| formula | symmetry | method | E_form of a 5 nm particle from MLFF-relaxed slabs not re-relaxed in DFT [eV per atom] |
|---|---|---|---|
| Cu8Ge3 | #167 | r²SCAN+rVV10, with faces that a learned potential relaxed and DFT didn't | 0.179 |